{"compound": "La3Au4Ge4", "space_group": "Immm", "method": "r2SCAN meta-GGA", "unit cell volume (Z = 2) [Å³]": 487.1}
{"compound": "cubic perovskite cesium cadmium tribromide", "method": "PW91", "volume of the unit cell (Z = 1) [Å³]": 175.7}